{"compound": "SnSiO4", "space_group": "#5", "method": "PBE", "conventional cell volume (24 atoms) [Å³]": 447.5}
{"compound": "Ni7Ge4", "space_group": "Imm2", "method": "MACE-MPA-0 (machine-learned potential)", "volume of the conventional unit cell (22 atoms) [Å³]": 273.4}
{"compound": "Bi2Sb2Se3Te3", "space_group": "#10", "method": "HSE06+D3", "volume of the conventional unit cell [Å³]": 306.9, "number of formula units Z": 1}
{"compound": "K3AuSn4", "space_group": "#59", "method": "r²SCAN", "volume of the conventional unit cell [Å³]": 583.4, "number of formula units Z": 2, "volume per atom [Å³]": 36.46}
{"compound": "Zr3S2SeTe3", "space_group": "#146", "method": "r2SCAN+rVV10", "conventional cell volume (hexagonal axes) [Å³]": 742.0, "number of atoms in the cell": 27}
{"compound": "black orthorhombic CsPbI3", "method": "r2SCAN+rVV10", "unit-cell volume [Å³]": 934.0, "number of atoms in the cell": 20}
{"compound": "SrCrO2", "space_group": "#123", "method": "SevenNet-l3i5 (machine-learned potential)", "unit cell volume (Z = 1) [Å³]": 57.42}
{"compound": "RhPtPb4", "space_group": "#97", "method": "r²SCAN", "cell volume (12 atoms) [Å³]": 276.3, "volume per atom [Å³]": 23.02}
{"compound": "K3Ca2HfO6", "space_group": "#12", "method": "r²SCAN", "cell volume (24 atoms) [Å³]": 370.6}
{"compound": "La2Se3", "space_group": "#11", "method": "r²SCAN", "cell volume V (10 atoms) [Å³]": 306.3}
{"compound": "La3RhTe2", "space_group": "#139", "method": "HSEsol+SOC", "volume of the conventional unit cell (12 atoms) [Å³]": 371.3, "volume per atom [Å³]": 30.94}
{"compound": "PtZnSn", "space_group": "#216", "method": "PBEsol", "volume of the unit cell [Å³]": 231.4, "number of atoms in the cell": 12}
{"compound": "RaSr2I6", "space_group": "P-31m", "method": "r2SCAN+rVV10", "volume of the unit cell [Å³]": 449.0, "number of atoms in the cell": 9, "volume per atom [Å³]": 49.89}
{"compound": "BaPd2In", "space_group": "#166", "method": "r²SCAN", "unit cell volume (hexagonal axes) [Å³]": 311.9, "number of atoms in the cell": 12}
{"compound": "Li3Te2", "space_group": "#129", "method": "r²SCAN", "unit cell volume [Å³]": 236.8, "number of formula units Z": 2}
{"compound": "Cd4SeTe3", "space_group": "Pmm2", "method": "r2SCAN+D3(BJ)", "unit cell volume [Å³]": 263.8, "number of atoms in the cell": 8}
{"compound": "Co5CuP", "space_group": "P4/mmm", "method": "r²SCAN", "unit cell volume (Z = 1) [Å³]": 79.35}
{"compound": "B1 KI", "method": "PBEsol", "unit-cell volume [Å³]": 343.8, "number of formula units Z": 4, "volume per atom [Å³]": 42.97}
{"compound": "In2AlGaS6", "space_group": "#146", "method": "MACE-MPA-0 (machine-learned potential)", "unit-cell volume (hexagonal axes) [Å³]": 611.3, "number of formula units Z": 3}
{"compound": "Nb4Mo10P7S14", "space_group": "#150", "method": "r²SCAN", "unit-cell volume [Å³]": 1271, "number of formula units Z": 2, "volume per atom [Å³]": 18.16}
{"compound": "K3B2Ta2NbO12", "space_group": "#38", "method": "r²SCAN", "unit cell volume [Å³]": 526.2, "number of formula units Z": 2}
{"compound": "MgCdZnSe3", "space_group": "#44", "method": "r²SCAN", "cell volume V [Å³]": 310.4, "number of atoms in the cell": 12}
{"compound": "HfZr2C2", "space_group": "Immm", "method": "r²SCAN", "unit cell volume [Å³]": 154.4, "number of atoms in the cell": 10}
{"compound": "PbZrO2Se", "space_group": "#123", "method": "LDA", "unit cell volume (Z = 1) [Å³]": 90.29}
{"compound": "InBr", "space_group": "#198", "method": "HSE06+D3", "conventional cell volume [Å³]": 262.4, "number of formula units Z": 4, "volume per atom [Å³]": 32.80}
{"compound": "BaRuO4", "space_group": "#141", "method": "r²SCAN", "conventional cell volume (24 atoms) [Å³]": 411.1, "volume per atom [Å³]": 17.13}
{"compound": "Rb4Ce3MnS8", "space_group": "#166", "method": "r2SCAN+rVV10", "unit cell volume (hexagonal axes, 48 atoms) [Å³]": 1334}
{"compound": "NpHI6", "space_group": "#12", "method": "r2SCAN+rVV10", "unit cell volume [Å³]": 624.3, "number of formula units Z": 2, "volume per atom [Å³]": 39.02}
{"compound": "GaAlP2", "space_group": "#26", "method": "GFN1-xTB (tight binding)", "unit cell volume [Å³]": 175.4, "number of formula units Z": 2}
{"compound": "Ba2(CN2)Cl2", "space_group": "#12", "method": "r2SCAN+rVV10", "unit cell volume [Å³]": 342.0, "number of formula units Z": 2}
{"compound": "CdV4GaC2", "space_group": "P-6m2", "method": "r²SCAN", "conventional cell volume [Å³]": 99.69, "number of atoms in the cell": 8, "volume per atom [Å³]": 12.46}
{"compound": "MgCdZnMoO6", "space_group": "R3", "method": "SevenNet-l3i5 (machine-learned potential)", "unit cell volume (hexagonal axes, Z = 3) [Å³]": 352.5}